Q: What does r2SCAN give for the Mn-Ru-Au compound Mn6Ru2Au in I4/mmm, tetragonal?
A: The unit-cell volume is 258.7 Å³ and the number of atoms in the cell is 18.

Q: What does r2SCAN+U give for CuMnSbO6 in P42nm?
A: The conventional cell volume is 183.4 Å³, the number of atoms in the cell is 18 and the volume per atom is 10.19 Å³.

Q: What does MACE-MPA-0 (machine-learned potential) give for Sr2PbSnO6 in Fm-3m?
A: The conventional cell volume is 593.8 Å³ and the number of formula units Z is 4.

Task: estimate the SevenNet-l3i5 (machine-learned potential) result for Cd2HgMgO6Zn2 in Cm, monoclinic.
Answer: unit cell volume 354.3 Å³, number of atoms in the cell 24 and volume per atom 14.76 Å³

Q: What does revTPSS give for Ag6AsO8Sb in P23, cubic?
A: The cell volume is 238.0 Å³ and the number of formula units Z is 1.

Q: What does LDA give for the Hf-Zr-Mo-Zn compound HfZrMoZn in P4mm, tetragonal?
A: The unit cell volume (Z = 1) is 69.13 Å³.

Q: What does r2SCAN give for C5GePbSi5 in Cm, monoclinic?
A: The unit-cell volume (Z = 2) is 312.9 Å³ and the volume per atom is 13.04 Å³.

Task: estimate the r2SCAN result for MoPt2-type Pt2W.
Answer: unit cell volume 91.02 Å³ and number of formula units Z 2

Q: What does r2SCAN give for the Ti-Fe-Co compound Ti5FeCo6 in Immm, orthorhombic?
A: The unit cell volume (Z = 2) is 312.2 Å³.

Task: estimate the r2SCAN+U result for the barium calcium iron oxide Ba3CaFe2O9 in P63/mmc, hexagonal.
Answer: cell volume V 413.7 Å³, number of atoms in the cell 30 and volume per atom 13.79 Å³

Task: estimate the HSE06+D3 result for ScSb3Te6 in R-3m.
Answer: conventional cell volume (hexagonal axes) 1794 Å³ and number of atoms in the cell 60

Task: estimate the PBEsol result for the Zr-V-Fe compound Zr2V3Fe in R-3m, rhombohedral.
Answer: unit cell volume (hexagonal axes, 18 atoms) 275.8 Å³

Q: What does PET-MAD-S 1.6 (machine-learned potential) give for GaAl4N2As3 in I-4m2?
A: The volume of the unit cell is 338.4 Å³ and the number of formula units Z is 2.

Task: estimate the PBE result for the aluminum indium gallium oxide AlInGa2O6 in Cm, monoclinic.
Answer: conventional cell volume 234.3 Å³ and number of formula units Z 2

Q: What does PBE give for AsI2Sr2Tl in P-6m2, hexagonal?
A: The volume of the conventional unit cell is 234.2 Å³ and the number of formula units Z is 1.

Task: estimate the PET-OMat-S (machine-learned potential) result for the Sc-Ga-Co compound ScGaCo2 in I4/mmm, tetragonal.
Answer: cell volume V (8 atoms) 106.3 Å³